First-principles data

Sc2HfNi (Cmcm); DFT (r2SCAN); shortest Hf–Ni distance 2.58 angstrom; shortest Sc–Ni distance 2.63 angstrom
Ti2TaRh3 (P4/mmm); DFT (r2SCAN); shortest Ti–Rh distance 2.64 angstrom; shortest Ta–Rh distance 2.82 angstrom
Nb3MoIr4 (Pmmm); DFT (r2SCAN); shortest Nb–Ir distance 2.72 angstrom; shortest Nb–Mo distance 2.76 angstrom; shortest Mo–Ir distance 2.78 angstrom
ScTi3Ga4 (Pmma); DFT (r2SCAN); d_NN(Ga–Ga) 2.78 angstrom; shortest Ti–Ga distance 2.78 angstrom; shortest Sc–Ga distance 2.86 angstrom
CrPSe3 (P21/m); r2SCAN+rVV10; d_NN(P–P) 2.24 angstrom; shortest P–Se distance 2.24 angstrom; shortest Cr–Se distance 2.48 angstrom
DyPaSe4 (C2/m); r2SCAN+rVV10; shortest Pa–Se distance 2.73 angstrom; shortest Dy–Se distance 2.85 angstrom
Y2Al2SnSi (Amm2); DFT (r2SCAN); shortest Al–Si distance 2.68 angstrom; shortest Al–Sn distance 2.85 angstrom; shortest Y–Si distance 2.98 angstrom; shortest Y–Sn distance 3.05 angstrom
BaCaWF7 (P21/c); r2SCAN+U; shortest W–F distance 2.06 angstrom; shortest Ca–F distance 2.21 angstrom; shortest Ba–F distance 2.59 angstrom
Ho2FeC4 (Ibam); DFT (r2SCAN); d_NN(C–C) 1.37 angstrom; shortest Fe–C distance 1.90 angstrom; shortest Ho–C distance 2.37 angstrom
La2PdSi (Amm2); DFT (r2SCAN); shortest Pd–Si distance 2.70 angstrom; shortest La–Si distance 3.14 angstrom; shortest La–Pd distance 3.15 angstrom
Gd6IrI10 (P-1); r2SCAN+rVV10; shortest Gd–Ir distance 2.67 angstrom; shortest Gd–I distance 3.02 angstrom
Sc3Co2 (C2/m); DFT (r2SCAN); shortest Sc–Co distance 2.53 angstrom
Co2MnSn (Fm-3m); DFT (r2SCAN); shortest Co–Mn distance 2.58 angstrom; shortest Co–Sn distance 2.58 angstrom
Lu2SnAt2 (R-3m); r2SCAN+rVV10; shortest Lu–Sn distance 2.97 angstrom; shortest Lu–At distance 3.21 angstrom
InTa2F11 (Ibam); DFT (r2SCAN); shortest Ta–F distance 1.89 angstrom; shortest In–F distance 2.73 angstrom
Ba2AlRuO6 (Fm-3m); DFT (r2SCAN); shortest Al–O distance 1.96 angstrom; shortest Ru–O distance 1.99 angstrom; shortest Ba–O distance 2.79 angstrom
La3TeO6Cl3 (P63/m); DFT (r2SCAN); shortest Te–O distance 1.96 angstrom; shortest La–O distance 2.46 angstrom; shortest La–Cl distance 2.98 angstrom
IrGa4Al (I4/mcm); DFT (r2SCAN); shortest Ir–Al distance 2.40 angstrom; shortest Ir–Ga distance 2.67 angstrom
6H-Ba4Sb2O9; DFT (r2SCAN); shortest Sb–O distance 1.91 angstrom; shortest Ba–O distance 2.58 angstrom
ScPd2AuZn2 (P-3m1); DFT (r2SCAN); shortest Pd–Zn distance 2.68 angstrom; shortest Au–Zn distance 2.74 angstrom; shortest Sc–Pd distance 2.74 angstrom
TeO3 (Pnna); DFT (r2SCAN); shortest Te–O distance 1.92 angstrom
Tl2BaFe3F12 (C2/m); r2SCAN+U; shortest Fe–F distance 1.91 angstrom; shortest Tl–F distance 2.52 angstrom; shortest Ba–F distance 2.68 angstrom
Sc3IrAl3Ge2 (P-62m); DFT (r2SCAN); shortest Ir–Al distance 2.57 angstrom; shortest Al–Ge distance 2.61 angstrom; shortest Sc–Ir distance 2.76 angstrom
Ca4PdAu (P4/mmm); DFT (r2SCAN); shortest Ca–Pd distance 3.06 angstrom; shortest Ca–Au distance 3.09 angstrom